{"formula": "monoclinic InIrO₄", "sg": "P2₁/c", "xc": "r²SCAN+DMFT at 600 K with no U on the anions, paramagnetic, from the conductivity under 0.5 eV", "plasma energy of the conductivity under 0.5 eV by DMFT [eV]": 2.82}